{"compound": "CdI2-type VCl2", "space_group": "P-3m1", "method": "r2SCAN-L", "average volume per atom [Å3/atom]": 22.0}